Simulation summary

LiCePo2 in R-3m
functional: r2SCAN+rVV10
net moment: 0.00 μB/atom

Rb3MgCd2Br9 in P-3m1
functional: r2SCAN+rVV10
energy above hull: 43 meV/atom
cohesive energy: 2.90 eV/atom
density: 4.29 g/cm³